Compound	Space group	Theory	Unit cell volume (8 atoms) [Å³]	Volume per atom [Å³]
ScCoBN	#129	PET-OMat-S (machine-learned potential)	80.69	10.09